We ran r²SCAN on tetragonal Mg5Ir2AgIn2 [P4/mbm] and found that its reflectivity at 450 nm is 56 %, its reflectivity at 550 nm is 62 %, its reflectivity at 633 nm is 64 % and its reflectivity at 650 nm is 64 %.
We ran HSE on orthorhombic rubidium pentasulfide(0 0 1) [P2_12_12_1] (outermost layer S, subsurface RbS, from the bulk band edges) and found that its surface IP is 5.16 eV.
When pabstite (BaSnSi3O9) is calculated with r²SCAN, the number of 5p electrons per barium atom in filled states is 5.9, the barium 5p band centre (filled states only, valence band top at zero) is -10.31 eV, the number of 5s electrons per tin atom in filled states is 0.6, the tin 5s band centre (filled states only, valence band top at zero) is -7.04 eV, the number of 5p electrons per tin atom in filled states is 0.9 and the tin 5p band centre (filled states only, valence band top at zero) is -4.35 eV.
We ran r2SCAN with HSE06 band edges on Va_Te in double perovskite Ba2CaTeO6 (remark: further charges may be stable) and found that its 300 K emission peak width (FWHM) for capture of a CBM electron by the -1 charge state is 0.57 eV.